First-principles data

crystal; space group; case; functional; remark; result; experiment
gamma-TiCu; -; -3.6% biaxial strain in the (110) plane; DFT (r2SCAN); -; "density of electronic states g(E) within roughly 0.2 eV on either side of the Fermi level 0.537 states/eV per atom; average band velocity magnitude at EF 4.183 10⁵ m/s; E_strain 36.68 meV per atom; mean in-plane stress σ∥ (positive = tensile) -12.63 GPa"; -
LaGa6; Pm-3m; -; DFT (r2SCAN); doubtful: the average over energy may be far from the value at the Fermi level itself, and can even change the other way; density of electronic states g(E) within roughly 0.2 eV on either side of the Fermi level 0.777 states/eV per atom; -
CdCu2ZnO4; Pmm2; -; DFT-PBEsol; -; "density of electronic states g(E) within roughly 0.2 eV on either side of the Fermi level 0.496 states/eV per atom; spin polarization P close to the Fermi level -67.31 %; largest on-site spin moment 0.650 μB"; -
C15 CaPd2; Fd-3m; -; LAK; -; density of electronic states g(E) within roughly 0.2 eV on either side of the Fermi level 0.484 states/eV per atom; -
Hf; Fm-3m; -; DFT (r2SCAN); -; "density of electronic states g(E) within roughly 0.2 eV on either side of the Fermi level 1.345 states/eV per atom; average band velocity magnitude at EF 4.625 10⁵ m/s; G_VRH 50.17 GPa; VRH-averaged elastic modulus E 129.5 GPa; second-order elastic constant C11 142.1 GPa; second-order elastic constant C12 83.68 GPa"; "Hf (P63/mmc): shear modulus 56 GPa (293 K); Hf (hcp, P63/mmc): Young's modulus 138 GPa"
Li₂Ag₅; C2/m, monoclinic; -; DFT-PBEsol; -; density of electronic states g(E) within roughly 0.2 eV on either side of the Fermi level 0.275 states/eV per atom; -
Ti₂Ga; P6₃/mmc, hexagonal; -4.5% biaxial strain in the (0001) plane; PBE+SOC; -; density of electronic states g(E) within roughly 0.2 eV on either side of the Fermi level 0.916 states/eV per atom; -
B2 MgAu; Pm-3m; -; DFT-PBE; -; "density of electronic states g(E) within roughly 0.2 eV on either side of the Fermi level 0.271 states/eV per atom; average band velocity magnitude at EF 13.05 10⁵ m/s; Drude plasma energy ħω_p averaged over directions 8.822 eV; orientation-averaged ρλ product 8.754 10⁻¹⁶ Ω m²"; -
HfVWC₂; R3m, rhombohedral; -; DFT-PBEsol; -; "density of electronic states g(E) within roughly 0.2 eV on either side of the Fermi level 0.320 states/eV per atom; Drude plasma energy ħω_p averaged over directions 4.181 eV; basal-plane Drude plasma energy ħω_p 4.169 eV; ħω_p,c 4.206 eV; orientation-averaged ρλ product 15.47 10⁻¹⁶ Ω m²; product of resistivity and electron mean free path in the ab plane 15.47 10⁻¹⁶ Ω m²"; -
sodium; Im3̄m, cubic; +2.25% shear strain between [110] and [001]; DFT-PBE; -; "density of electronic states g(E) within roughly 0.2 eV on either side of the Fermi level 0.458 states/eV per atom; average band velocity magnitude at EF 10.73 10⁵ m/s; Drude plasma energy ħω_p averaged over directions 6.051 eV; orientation-averaged ρλ product 13.92 10⁻¹⁶ Ω m²; E_strain 0.205 meV per atom; τ 0.109 GPa"; unstrained Na (bcc, Im-3m): plasma energy 5.71 eV (optical)
beta-Sn; I41/amd; at 3 GPa; DFT-PBEsol; -; "density of electronic states g(E) within roughly 0.2 eV on either side of the Fermi level 0.442 states/eV per atom; average band velocity magnitude at EF 13.35 10⁵ m/s; Drude plasma energy ħω_p averaged over directions 9.422 eV; basal-plane Drude plasma energy ħω_p 9.672 eV; ħω_p,c 8.899 eV; orientation-averaged ρλ product 8.012 10⁻¹⁶ Ω m²"; -
Co₂Cu₂AlGaAs₂; Pm, monoclinic; +2.4% biaxial strain in the (100) plane; DFT (r2SCAN); -; density of electronic states g(E) within roughly 0.2 eV on either side of the Fermi level 0.400 states/eV per atom; -